crystal  symmetry  case  method  remark  result  expt.
HfTa4C3N  Cm  +1% uniaxial deformation along [100]  GGA-PBEsol  -  V/N 12.2 Å³ per atom  -
c-BN  -  (S_N–v_N) defect complex  r²SCAN  S_N–v_N can rearrange into a lower defect  (2+/1+) level relative to the valence band maximum 2.65 eV  -
InGaO3  Cmc21  +1.5% uniaxial strain along [100], other dimensions held  RS-DDH  -  computed minimum direct energy gap 4.078 eV  unstrained InGaO3 (β-Ga2O3 type, C2/m): band gap 3.3 eV (approximate)
Rb2CaCl3F  Immm  -  r2SCAN+rVV10  -  electron m* (∥ b) 0.43 m_e; effective mass of electrons along the crystallographic a axis 0.44 m_e; conduction-band effective mass along c 0.48 m_e  -
CaZnPF  P4/nmm  -  r²SCAN  -  F_vib(50 K) 39 meV/atom; F_vib(100 K) 37 meV/atom; F_vib(200 K) 22 meV/atom; F_vib(298 K) -2 meV/atom; F_vib(600 K) -118 meV/atom; F_vib(1000 K) -331 meV/atom  -
ordered Zr0.5Ti0.5N  I41/amd  -  r²SCAN  -  C11 561 GPa; C12 125 GPa; C13 127 GPa; C33 567 GPa; C44 141 GPa; C66 140 GPa  -
CrW2TeO12  P1  -  HSE  -  computed electronic band gap Eg with SOC included 3.07 eV  -
CuGeIrS4  Imma  -  r²SCAN  -  Ge NQCC (absolute value) 23.6 MHz; highest-frequency Ge NQR line 3.91 MHz  -
MgZn2Se3  P-3m1  -  MACE-MPA-0 (machine-learned potential)  without LO-TO splitting  ω_max(Γ) 263 1/cm  -
LaAgSnTe3  P21/m  holes  HSE06 + spin-orbit coupling  -  maximum PF/τ at 300 K 3.5 ×10¹⁰ W/(m K² s); maximum PF/τ at 600 K 8.7 ×10¹⁰ W/(m K² s); maximum PF/τ at 900 K 14 ×10¹⁰ W/(m K² s)  -
SrAl2O4  Ama2  -  r²SCAN  -  hole effective mass along [010] 2.3 m_e; mh* along a 2.4 m_e; mh* along c 10 m_e  -
Ba3IrO5  Immm  -  r²SCAN  -  energy above the hull (EAH) 21 meV/atom; cohesive energy (E_coh) 5.32 eV/atom; density 7.57 g/cc; energy of formation including the spin-orbit interaction -2.288 eV/atom  -
CsNaPuO3  P21/m  -  r²SCAN  -  electron m* (∥ b) 6.1 m_e  -
Sr5W3O14(001) surface  Cc  top layer Sr, then Sr and O  r²SCAN  -  surface energy σ 1.15 J/m²  -
Gd3YAu4  Pmm2  -  r²SCAN  -  magnitude of ms(Gd) with SOC 7.10 μ_B  -
TiVSi2As2  P4mm  -  r²SCAN  -  450 nm reflectance 53 %; 550 nm reflectance 52 %; 633 nm reflectance 52 %; 650 nm reflectance 51 %  -